Computed values

formula	space group	case	method	result	expt.
cubic Bi₁₂SnO₂₀	No. 197	O 1s	HSE06 hybrid DFT	E_B referred to the valence-band maximum (VBM) 526.80 eV	-
alpha-MnS	No. 225	-	r2SCAN+D4	lattice constant a 5.144 Å	a = 5.22 Å (α, cF8)